First-principles data

According to r2SCAN+rVV10, C₁₇H₁₄CuN₅S [P-1] has an E_hull of 193 meV atom⁻¹, an energy of cohesion of 5.13 eV per atom and a ρ_calc of 1.62 g/cm3.

According to r2SCAN+U, SrMg₃₀FeO₃₂ [P4/mmm] has a splitting between the top valence band and the next same-spin band of 2.10 eV and a ΔE to VB top of opposite spin of 0.35 eV.

At the r2SCAN+rVV10 shifted to the HSE06 gap level, NbHS₂ [R3m] shows a computed absorption onset relative to the band gap of 0.36 eV, a direct absorption onset at α = 10 μm⁻¹ of 3.10 eV, an α at 589 nm (direct transitions only) of 0.00 per μm and a maximum theoretical PV efficiency for a 0.5-micrometer-thick absorber (direct absorption only) of 6.6 %.

According to r2SCAN+rVV10, GeSb₄Te₆S [P-3m1] has a stiffness matrix element C11 of 85.8 GPa, a stiffness matrix element C12 of 20.6 GPa, a stiffness matrix element C13 of 19.5 GPa, a stiffness matrix element C33 of 38.1 GPa, a stiffness matrix element C44 of 20.5 GPa and a stiffness matrix element C14 of 10.1 GPa.